HISS run on K3RbCu2Sb2 [Pm, #6] finished: cell volume V = 272.2 Å³, number of formula units Z = 1
r²SCAN run on Fe6Ga2C [Fm-3m, #225] finished: unit cell volume = 417.2 Å³, number of atoms in the cell = 36
r²SCANh run on La4Ti5Te3O24 [P1] finished: unit cell volume (36 atoms) = 478.1 Å³, volume per atom = 13.28 Å³
PBE+D3(BJ) run on WReS2Se2 [P-6m2, #187] finished: cell volume (Z = 1) = 108.6 Å³
r²SCAN run on LaZn [Pm-3m, #221] finished: unit cell volume (Z = 1) = 52.85 Å³
HSE run on TiIr2In [I4/mmm, #139] finished: volume of the unit cell (8 atoms) = 124.2 Å³
r²SCAN run on Sc2O2Te [C2/c, #15] finished: volume of the conventional unit cell (Z = 4) = 340.0 Å³
PET-OMAD-S (machine-learned potential) run on V2MoS8 [Cmm2, #35] finished: cell volume V = 577.4 Å³, number of formula units Z = 2
GGA-PBE run on zinc-blende Si0.5Ge0.5 finished: volume of the conventional unit cell (8 atoms) = 175.4 Å³
r²SCAN+U run on CuO [P21/c, #14] finished: volume of the unit cell (Z = 12) = 250.1 Å³
r²SCAN run on ScTi3Sn7SbO16 [P2/m, #10] finished: conventional cell volume (Z = 2) = 874.2 Å³
r²SCAN run on Sc2RuIn [Fm-3m] finished: unit-cell volume = 304.2 Å³, number of atoms in the cell = 16
r²SCAN+U run on NaAg2CeBr6 [R3, #146] finished: volume of the unit cell (hexagonal axes, Z = 3) = 913.8 Å³
r²SCAN run on Mn3FeOs4 [Im-3m, #229] finished: unit cell volume = 214.2 Å³, number of formula units Z = 2
r²SCAN run on Na4Pt2B [I4/mmm] finished: unit-cell volume = 380.0 Å³, number of atoms in the cell = 14
r²SCAN run on Y6AgAu3In2 [I4mm, #107] finished: volume of the conventional unit cell = 584.2 Å³, number of atoms in the cell = 24, volume per atom = 24.34 Å³
PET-OMAD-S+D3(BJ) (machine-learned potential) run on Sb2SnTeSe4 [P1, #1] finished: unit cell volume (Z = 1) = 227.1 Å³
PBE+D3(BJ) run on CdHgS2 [P3m1, #156] finished: unit cell volume = 103.8 Å³, number of formula units Z = 1
r²SCAN run on ThSn(PO4)2 [P-1] finished: conventional cell volume (24 atoms) = 310.1 Å³
r²SCAN run on Rh4Zn2InGa [P4/mmm] finished: unit-cell volume (8 atoms) = 113.0 Å³
SevenNet-0 (machine-learned potential) run on Ti2ZrO6 [Immm, #71] finished: cell volume V = 180.9 Å³, number of atoms in the cell = 18, volume per atom = 10.05 Å³
PET-MAD-S 1.6 (machine-learned potential) run on InI [Fm-3m] finished: unit-cell volume (Z = 4) = 334.8 Å³
r²SCAN run on Ba2AsI [R3m, #160] finished: cell volume V (hexagonal axes, Z = 3) = 507.7 Å³
PET-OMAD-S (machine-learned potential) run on LaCuCdAs2 [P3m1, #156] finished: volume of the conventional unit cell = 112.5 Å³, number of formula units Z = 1
PET-OMAD-S (machine-learned potential) run on Pb4S2SeTe [Pm, #6] finished: unit cell volume = 232.6 Å³, number of formula units Z = 1, volume per atom = 29.07 Å³
revPBE+D3(BJ) run on matlockite (PbFCl) finished: unit cell volume = 125.2 Å³, number of formula units Z = 2
PBEsol+D3(BJ) run on ordered In0.5Ga0.5Te [P4/mmm, #123] finished: cell volume V (4 atoms) = 102.8 Å³
LDA run on Li2In [Cmcm, #63] finished: cell volume (12 atoms) = 204.9 Å³
r²SCAN+rVV10 run on LaPtPO [P4/nmm] finished: unit cell volume = 142.6 Å³, number of atoms in the cell = 8, volume per atom = 17.82 Å³
r²SCAN-L run on 2H delafossite InAgO2 finished: cell volume (8 atoms) = 120.1 Å³, volume per atom = 15.01 Å³
r²SCAN run on Cr2Ge [I4/mmm] finished: unit cell volume = 172.9 Å³, number of formula units Z = 4
r²SCAN run on V8W5Os7 [P4/mmm, #123] finished: volume of the unit cell (Z = 1) = 281.2 Å³